First-principles data

When triclinic Au2CSe in P1 is calculated with r2SCAN+rVV10, the volume of the unit cell (Z = 20) is 1441 Å³. We ran r²SCAN on hexagonal intermetallic Na2TcPb in P-6m2 and found that its volume of the unit cell is 2001 Å³, its number of atoms in the cell is 80 and its volume per atom is 25.01 Å³. When tetragonal Ge in I4/mmm is calculated with MACE-MPA-0+D3(BJ) (machine-learned potential), the volume of the unit cell is 195.0 Å³ and the number of atoms in the cell is 8. We ran LDA on rhombohedral GeSnN2 in R-3m and found that its volume of the unit cell (hexagonal axes, 12 atoms) is 149.9 Å³ and its volume per atom is 12.49 Å³. We ran optB88-vdW on trigonal SnReS4 (tin rhenium sulfide) in P3m1 and found that its volume of the unit cell is 124.8 Å³, its number of formula units Z is 1 and its volume per atom is 20.81 Å³. When orthorhombic Cu3CTe in Pmmm is calculated with PBE, the volume of the unit cell is 78.39 Å³ and the number of formula units Z is 1. When trigonal BaSrGa4H4 (barium strontium gallium hydride) in P-3m1 is calculated with r²SCAN, the volume of the unit cell is 165.8 Å³ and the number of formula units Z is 1. We ran r²SCAN on hexagonal intermetallic CrCuGa in P63/mmc and found that its volume of the unit cell is 81.90 Å³ and its number of formula units Z is 2. When orthorhombic intermetallic Y2Rh2In in Immm is calculated with HISS, the volume of the unit cell is 211.2 Å³, the number of formula units Z is 2 and the volume per atom is 21.12 Å³. When rhombohedral ZnO (zinc oxide) in R3m is calculated with PET-OMat-S (machine-learned potential), the volume of the unit cell (hexagonal axes) is 223.3 Å³ and the number of formula units Z is 9. When La12Pb3Al in P4/mmm is calculated with HSE06, the volume of the unit cell is 522.3 Å³ and the number of formula units Z is 1. We ran PBEsol on Cu and found that its volume of the unit cell is 45.82 Å³ and its number of atoms in the cell is 4. We ran r²SCAN on tetragonal intermetallic LuCu4Al8 in I4/mmm and found that its volume of the unit cell is 383.8 Å³ and its number of formula units Z is 2. We ran r²SCAN on trigonal K6MoO3(SO4)F4 in P3m1 and found that its volume of the unit cell (19 atoms) is 325.3 Å³. When rhombohedral In3AlS6 (indium aluminum sulfide) in R3 is calculated with MACE-MPA-0 (machine-learned potential), the volume of the unit cell (hexagonal axes) is 639.2 Å³ and the number of atoms in the cell is 30. We ran r²SCAN on trigonal AlGaN2 (aluminum gallium nitride) in P3m1 and found that its volume of the unit cell is 87.31 Å³ and its number of formula units Z is 2. We ran PBEsol on spinel CdCr2Se4 in Fd-3m and found that its volume of the unit cell (56 atoms) is 1220 Å³. We ran PBE+U on szomolnokite (FeSO4·H2O) in C2/c and found that its volume of the unit cell (Z = 4) is 388.8 Å³. When YMg3V4O12 in P1 is calculated with r²SCAN, the volume of the unit cell (Z = 1) is 199.0 Å³. We ran r2SCAN+rVV10 on cubic inverse perovskite Ca3GeO and found that its volume of the unit cell is 104.0 Å³, its number of atoms in the cell is 5 and its volume per atom is 20.80 Å³. We ran r²SCAN on orthorhombic intermetallic AlCu3 in Pmmn and found that its volume of the unit cell (8 atoms) is 96.46 Å³ and its volume per atom is 12.06 Å³. When rhombohedral FrYS2 (francium yttrium sulfide) in R-3m is calculated with HISS, the volume of the unit cell (hexagonal axes) is 354.8 Å³ and the number of formula units Z is 3. When hexagonal NaScO2 (sodium scandium oxide) in P63/mmc is calculated with vdW-DF-cx, the volume of the unit cell is 95.19 Å³ and the number of atoms in the cell is 8. When cubic BaSrAuAs (barium strontium gold arsenide) in F-43m is calculated with r2SCAN+rVV10, the volume of the unit cell (16 atoms) is 465.9 Å³.